At the r²SCAN level, Sr2Ni5Cu5 in Pmmm shows a plasma frequency ω_p of 3.66 eV, a √⟨v_F²⟩ of 3.60 ×10⁵ m/s, a ρλ of 15.0 ×10⁻¹⁶ Ω m², a lowest free-carrier plasma energy of 3.36 eV, a largest principal plasma frequency of 3.85 eV and a product of bulk resistivity and mean free path (ρ_0λ) along the optimal axis of 13.6 ×10⁻¹⁶ Ω m².
According to r²SCAN, In2CuS4 in Fd-3m, #227 has a plasma frequency ω_p of 2.16 eV, a √⟨v_F²⟩ of 2.55 ×10⁵ m/s and a ρλ of 28.1 ×10⁻¹⁶ Ω m².
At the r²SCAN level, InPd14Cr in P4/mmm, #123 shows a plasma frequency ω_p of 4.34 eV, a √⟨v_F²⟩ of 2.93 ×10⁵ m/s, a ρλ of 9.27 ×10⁻¹⁶ Ω m², a lowest free-carrier plasma energy of 3.98 eV, a largest principal plasma frequency of 4.51 eV and a product of bulk resistivity and mean free path (ρ_0λ) along the optimal axis of 8.71 ×10⁻¹⁶ Ω m².
At the r²SCAN level, Rh4VGe2 in R-3m, #166 shows a plasma frequency ω_p of 2.10 eV, a √⟨v_F²⟩ of 3.24 ×10⁵ m/s, a ρλ of 38.2 ×10⁻¹⁶ Ω m², a lowest free-carrier plasma energy of 2.00 eV, a largest principal plasma frequency of 2.15 eV and a product of bulk resistivity and mean free path (ρ_0λ) along the optimal axis of 36.4 ×10⁻¹⁶ Ω m².
At the r²SCAN level, Pt5MgP in P4/mmm, #123 shows a plasma frequency ω_p of 4.38 eV, a √⟨v_F²⟩ of 5.31 ×10⁵ m/s, a ρλ of 15.3 ×10⁻¹⁶ Ω m², a lowest free-carrier plasma energy of 4.27 eV, a largest principal plasma frequency of 4.44 eV and a product of bulk resistivity and mean free path (ρ_0λ) along the optimal axis of 15.2 ×10⁻¹⁶ Ω m².
According to r²SCAN, Ga12AuLa4 in Im-3m, #229 has a plasma frequency ω_p of 3.92 eV, a √⟨v_F²⟩ of 6.12 ×10⁵ m/s and a ρλ of 21.3 ×10⁻¹⁶ Ω m².
According to r²SCAN, RhV2Ti2 in I4/mmm, #139 has a plasma frequency ω_p of 3.27 eV, a √⟨v_F²⟩ of 2.69 ×10⁵ m/s, a ρλ of 13.6 ×10⁻¹⁶ Ω m², a lowest free-carrier plasma energy of 2.06 eV, a largest principal plasma frequency of 3.73 eV and a product of bulk resistivity and mean free path (ρ_0λ) along the optimal axis of 10.4 ×10⁻¹⁶ Ω m².
According to r²SCAN, Rh6Cr5Ge in Immm, #71 has a plasma frequency ω_p of 2.73 eV, a √⟨v_F²⟩ of 2.25 ×10⁵ m/s, a ρλ of 16.3 ×10⁻¹⁶ Ω m², a lowest free-carrier plasma energy of 1.94 eV, a largest principal plasma frequency of 3.08 eV and a product of bulk resistivity and mean free path (ρ_0λ) along the optimal axis of 12.7 ×10⁻¹⁶ Ω m².
At the r²SCAN+U level, Mn2O3F in C2, #5 shows a plasma frequency ω_p of 1.24 eV, a √⟨v_F²⟩ of 1.83 ×10⁵ m/s, a ρλ of 63.6 ×10⁻¹⁶ Ω m², a lowest free-carrier plasma energy of 0.86 eV, a largest principal plasma frequency of 1.52 eV and a product of bulk resistivity and mean free path (ρ_0λ) along the optimal axis of 45.2 ×10⁻¹⁶ Ω m².
According to r²SCAN+rVV10, Sc5SbTe5 in C2/m, #12 has a plasma frequency ω_p of 3.08 eV, a √⟨v_F²⟩ of 4.96 ×10⁵ m/s, a ρλ of 26.9 ×10⁻¹⁶ Ω m², a lowest free-carrier plasma energy of 2.71 eV, a largest principal plasma frequency of 3.33 eV and a product of bulk resistivity and mean free path (ρ_0λ) along the optimal axis of 23.7 ×10⁻¹⁶ Ω m².
According to r²SCAN, AuPdCaBa in R3m, #160 has a plasma frequency ω_p of 3.46 eV, a √⟨v_F²⟩ of 5.54 ×10⁵ m/s, a ρλ of 23.5 ×10⁻¹⁶ Ω m², a lowest free-carrier plasma energy of 3.39 eV, a largest principal plasma frequency of 3.49 eV and a product of bulk resistivity and mean free path (ρ_0λ) along the optimal axis of 23.2 ×10⁻¹⁶ Ω m².
At the r²SCAN level, TaTi3Hf2N6 in C2/m, #12 shows a plasma frequency ω_p of 6.87 eV, a √⟨v_F²⟩ of 6.71 ×10⁵ m/s, a ρλ of 7.37 ×10⁻¹⁶ Ω m², a lowest free-carrier plasma energy of 6.47 eV, a largest principal plasma frequency of 7.28 eV and a product of bulk resistivity and mean free path (ρ_0λ) along the optimal axis of 6.79 ×10⁻¹⁶ Ω m².
According to r²SCAN, PtRh2Ge4 in C2/m, #12 has a plasma frequency ω_p of 4.24 eV, a √⟨v_F²⟩ of 5.82 ×10⁵ m/s, a ρλ of 16.9 ×10⁻¹⁶ Ω m², a lowest free-carrier plasma energy of 3.04 eV, a largest principal plasma frequency of 5.14 eV and a product of bulk resistivity and mean free path (ρ_0λ) along the optimal axis of 12.1 ×10⁻¹⁶ Ω m².
At the r²SCAN level, GaCuFeTi in F-43m, #216 shows a plasma frequency ω_p of 3.76 eV, a √⟨v_F²⟩ of 3.54 ×10⁵ m/s and a ρλ of 13.2 ×10⁻¹⁶ Ω m².
According to r²SCAN, In2ZnPd5 in Pbam, #55 has a plasma frequency ω_p of 4.01 eV, a √⟨v_F²⟩ of 6.61 ×10⁵ m/s, a ρλ of 21.6 ×10⁻¹⁶ Ω m², a lowest free-carrier plasma energy of 3.82 eV, a largest principal plasma frequency of 4.36 eV and a product of bulk resistivity and mean free path (ρ_0λ) along the optimal axis of 19.6 ×10⁻¹⁶ Ω m².
According to r²SCAN, Zr3Hf2Sb3 in P63/mcm, #193 has a plasma frequency ω_p of 2.50 eV, a √⟨v_F²⟩ of 2.83 ×10⁵ m/s, a ρλ of 25.1 ×10⁻¹⁶ Ω m², a lowest free-carrier plasma energy of 2.06 eV, a largest principal plasma frequency of 3.21 eV and a product of bulk resistivity and mean free path (ρ_0λ) along the optimal axis of 17.0 ×10⁻¹⁶ Ω m².
At the r²SCAN level, Ag5Au12Ga2 in C2/m shows a plasma frequency ω_p of 5.66 eV, a √⟨v_F²⟩ of 9.48 ×10⁵ m/s, a ρλ of 15.6 ×10⁻¹⁶ Ω m², a lowest free-carrier plasma energy of 4.90 eV, a largest principal plasma frequency of 6.54 eV and a product of bulk resistivity and mean free path (ρ_0λ) along the optimal axis of 12.1 ×10⁻¹⁶ Ω m².
According to r²SCAN, Au3Nb in P4/mmm, #123 has a plasma frequency ω_p of 6.31 eV, a √⟨v_F²⟩ of 7.14 ×10⁵ m/s, a ρλ of 9.43 ×10⁻¹⁶ Ω m², a lowest free-carrier plasma energy of 4.49 eV, a largest principal plasma frequency of 7.05 eV and a product of bulk resistivity and mean free path (ρ_0λ) along the optimal axis of 7.71 ×10⁻¹⁶ Ω m².
At the r²SCAN level, Heusler InAg2Li shows a plasma frequency ω_p of 8.35 eV, a √⟨v_F²⟩ of 13.3 ×10⁵ m/s and a ρλ of 9.52 ×10⁻¹⁶ Ω m².
At the r²SCAN level, Sc2LaO4 in Cmcm, #63 shows a plasma frequency ω_p of 2.87 eV, a √⟨v_F²⟩ of 4.68 ×10⁵ m/s, a ρλ of 30.3 ×10⁻¹⁶ Ω m², a lowest free-carrier plasma energy of 1.58 eV, a largest principal plasma frequency of 4.29 eV and a product of bulk resistivity and mean free path (ρ_0λ) along the optimal axis of 14.5 ×10⁻¹⁶ Ω m².
According to r²SCAN, Pt5Ni in C2/m, #12 has a plasma frequency ω_p of 5.80 eV, a √⟨v_F²⟩ of 4.18 ×10⁵ m/s, a ρλ of 7.37 ×10⁻¹⁶ Ω m², a lowest free-carrier plasma energy of 5.11 eV, a largest principal plasma frequency of 6.19 eV and a product of bulk resistivity and mean free path (ρ_0λ) along the optimal axis of 6.71 ×10⁻¹⁶ Ω m².